At the r2SCAN with HSE06 band edges level, mercury-site erbium (Er_Hg) in ordered Hg₀.₅Cd₀.₅O (space group R3̄m) (remark: 4f levels left out) shows an E(1+/0) - E_VBM of 1.09 eV and an E_CBM - E(1+/0) of 0.82 eV.